Computed values

Calculations on CsBiNb2O7 (Pmc21) with hybrid DFT (HSE06) yield a conventional cell volume (22 atoms) of 345.0 Å³.

With DFT (PBE), we obtain for Cd4S3SnTe2 (I4mm) a cell volume (20 atoms) of 505.0 Å³.

With DFT (r2SCAN), we obtain for AgLuSe2 (P212121) a cell volume V (Z = 4) of 383.2 Å³ and a volume per atom of 23.95 Å³.

Calculations on BrCl3CoCu (P1) with DFT (PBEsol) yield a unit cell volume of 149.9 Å³ and a number of atoms in the cell of 6.